First-principles data

Formula, Symmetry, Theory, Result
Pb(C3H2O2N3)Br·H2O, Pna21, HSE06, unit cell volume 797.4 Å³; number of atoms in the cell 60; volume per atom 13.29 Å³
Mn8Ge2B3, Pmmn, r2SCAN, volume of the conventional unit cell 300.0 Å³; number of formula units Z 2; volume per atom 11.54 Å³
Hf3Sn, P63/mmc, vdW-DF3-opt1, unit-cell volume 167.7 Å³; number of atoms in the cell 8; volume per atom 20.97 Å³
magnesium metasilicate perovskite, -, PBE, volume of the conventional unit cell (Z = 4) 167.8 Å³; volume per atom 8.391 Å³